DFT results

Task: estimate the r2SCAN result for Cu₁₆Zn₇CrSn₈Se₂₄S₈ [No. 1].
Answer: B0 66 GPa

Q: What does r2SCAN give for YMg₂In₃ [No. 65]?
A: The B0 is 55 GPa.

Task: estimate the r2SCAN result for Er₂Mg₂Ru [No. 139].
Answer: B0 58 GPa

Task: estimate the r2SCAN+rVV10 result for Sr₃Mn₂O₈ [No. 166].
Answer: B0 96 GPa

Q: What does r2SCAN give for MnRh₃₆Sn₂₃ [No. 146]?
A: The B0 is 160 GPa.

Task: estimate the r2SCAN result for SrMgAu [No. 62].
Answer: B0 44 GPa

Task: estimate the r2SCAN+rVV10 result for C₆H₅N₅ [No. 9].
Answer: B0 22 GPa

Q: What does r2SCAN give for Y₃HfRh₄ [No. 123]?
A: The B0 is 131 GPa.

Task: estimate the r2SCAN result for MgO [P63/mmc].
Answer: B0 165 GPa
As measured, MgO (cubic, Fm-3m) has a bulk modulus of 160 GPa.

Task: estimate the r2SCAN result for ordered Pb₂MgSe₂.₅Te₀.₅ [No. 164] (in the Pb₄Cd₂Se₅Te lattice).
Answer: B0 48 GPa

Task: estimate the r2SCAN result for LiAu₃In [No. 8].
Answer: B0 102 GPa

Task: estimate the PET-OMat-S (machine-learned potential) result for Sc₂Mn₂CSi₂ [No. 139].
Answer: B0 145 GPa

Q: What does r2SCAN give for Sr2CoCuP2 [P-6m2]?
A: The B0 is 80 GPa.

Q: What does PBEsol give for Ta₈Ag [No. 139]?
A: The B0 is 201 GPa.

Task: estimate the SevenNet-0 (machine-learned potential) result for Ti₅Cr [No. 189] (remark: doubtful: it relaxed to a cell whose proportions differ from the given one's by over 8%).
Answer: B0 125 GPa

Q: What does r2SCAN give for KVO₂(HPO₄) [No. 61]?
A: The B0 is 31 GPa.